Experimentally, unstrained Ti2Ag (MoSi2 type (C11b), I4/mmm) has c = 11.82 Å.
Task: estimate the DFT-r2SCAN result for Ti₂Ag (space group I4/mmm) (uniaxially strained by +2% along [100]).
Answer: c-axis length 11.63 angstrom, density 6.553 g/cm³, average nearest-neighbor distance 2.829 angstrom, minimum first-shell coordination distance d_min of Ti 2.794 angstrom, distance from Ti to its farthest first-shell neighbor 3.001 angstrom and average lateral strain -0.639 %